Calculated properties

Crystal  Symmetry  Functional  Remark  Result
SrBi6O4(PO4)4  P-1  r2SCAN  -  unit-cell volume 425.6 Å³; number of atoms in the cell 31
HfMnPt2  P4/mmm  PET-OMat-S (machine-learned potential)  -  unit-cell volume 63.53 Å³; number of formula units Z 1
AgTe2S4  C2/m  r2SCAN+rVV10  -  cell volume 728.8 Å³; number of atoms in the cell 28; volume per atom 26.03 Å³
CrNiSe2  P-3m1  r2SCAN  -  conventional cell volume 68.01 Å³; number of atoms in the cell 4
normal spinel MgIn2O4  -  PBE  -  unit-cell volume 741.5 Å³; number of atoms in the cell 56; volume per atom 13.24 Å³
InB6As7  R3  HSE06  -  conventional cell volume (hexagonal axes, Z = 3) 638.8 Å³
ullmannite-type IrSbS  -  PBEsol  -  unit cell volume (12 atoms) 217.8 Å³; volume per atom 18.15 Å³
SnTiSi2O8  Cmmm  rigid-ion Morse (force field)  -  unit cell volume 233.3 Å³; number of atoms in the cell 24
NaAg3ZrSe3S  R3m  Hartree-Fock  -  conventional cell volume (hexagonal axes) 925.7 Å³; number of atoms in the cell 27
La2Pa2O7  Fd-3m  r2SCAN  -  cell volume (88 atoms) 1374 Å³; volume per atom 15.61 Å³
Ca2WTeO8  Pnc2  r2SCAN  -  volume of the unit cell (24 atoms) 329.3 Å³; volume per atom 13.72 Å³
WReS3Te  P3m1  r2SCAN+rVV10  -  volume of the conventional unit cell (6 atoms) 116.7 Å³
SrNiZnGe2  F222  SevenNet-0 (machine-learned potential)  -  unit cell volume 383.9 Å³; number of atoms in the cell 20; volume per atom 19.20 Å³
Zr2PdPt  Pmn2_1  r2SCAN  -  unit-cell volume (8 atoms) 152.4 Å³
MnAl  Pm-3m  PET-OMat-S (machine-learned potential)  not the ground state  cell volume 25.32 Å³; number of atoms in the cell 2
Rb2Te5  C2/m  PBEsol  -  unit cell volume 529.9 Å³; number of atoms in the cell 14
Sn2GePb9  P3m1  HSE06  -  conventional cell volume 465.7 Å³; number of atoms in the cell 12
Ge5S18  P2  optB86b-vdW  -  unit cell volume 582.1 Å³; number of atoms in the cell 23
LiBe2AlGe4S8Cl8  P1  r2SCAN  -  unit cell volume 1267 Å³; number of formula units Z 2; volume per atom 26.40 Å³
CsLuAu2Sb2  P6_3/mmc  PBEsol  -  cell volume V 347.8 Å³; number of formula units Z 2
NiSe4  P1  r2SCAN+rVV10  -  volume of the conventional unit cell (Z = 16) 1758 Å³; volume per atom 21.98 Å³
GaTaO4  Pbcn  PBEsol  -  conventional cell volume 253.4 Å³; number of formula units Z 4; volume per atom 10.56 Å³
Hf6MnRh5  Immm  r2SCAN  -  unit cell volume (24 atoms) 407.0 Å³
1:2 ordered perovskite Ba3CaTa2O9  -  HSE06  -  unit cell volume 220.1 Å³; number of atoms in the cell 15
Mg4SSe2Te  P-4m2  PET-OMAD-S (machine-learned potential)  -  unit-cell volume 214.3 Å³; number of atoms in the cell 8
AsS  F-43m  SCAN+rVV10  -  conventional cell volume (8 atoms) 201.9 Å³; volume per atom 25.23 Å³
Ru2Sn3  P-4c2  PBEsol  -  unit cell volume (20 atoms) 375.6 Å³
Hf3Ga3Al4Tl2  F222  PBEsol  -  unit cell volume 869.6 Å³; number of formula units Z 4
Cd2GeSe4  I-4  r2SCAN+rVV10  -  cell volume V (14 atoms) 369.9 Å³
La3MnAl3Ge2  P-62m  r2SCAN  -  volume of the conventional unit cell (9 atoms) 205.2 Å³
NiSiSe  Pca21  PBEsol  -  unit-cell volume 179.4 Å³; number of formula units Z 4
W5Cu  P4/mmm  r2SCAN  -  cell volume (6 atoms) 91.34 Å³